First-principles data

At the HSE06 + spin-orbit coupling level, BaYAgSe$_3$ in Cmcm shows a undoped conductivity over relaxation time (900 K) of 1.9e-05 ×10¹⁸ per Ω m s.